First-principles data

formula & space group & functional & result \\
\hline
Ge1 La2 Pd2 & No. 15 & DFT-r2SCAN & cell volume V (Z = 4) 452.6 Å³; volume per atom 22.63 Å³ \\
SrCdSn2 & Amm2 & DFT-PBEsol & unit cell volume (Z = 2) 236.3 Å³ \\
Br6 Ca1 Li2 Mg1 & No. 146 & DFT (LDA) & volume of the unit cell (hexagonal axes, 30 atoms) 722.5 Å³; volume per atom 24.08 Å³ \\
α-La(IO$_{3}$)$_{3}$ & - & DFT-r2SCAN & volume of the conventional unit cell 2440 Å³; number of atoms in the cell 156 \\
Mg19 N10 S2 Si1 & No. 194 & DFT-r2SCAN & conventional cell volume (64 atoms) 887.0 Å³ \\
N1 O2 Ti2 & No. 15 & DFT-r2SCAN & unit cell volume (Z = 4) 207.2 Å³; volume per atom 10.36 Å³ \\
Ag1 Cu1 S1 & No. 63 & DFT-r2SCAN & conventional cell volume 219.8 Å³; number of formula units Z 4; volume per atom 18.32 Å³ \\
Al1 V2 & No. 139 & OFR2 & unit cell volume 83.14 Å³; number of atoms in the cell 6 \\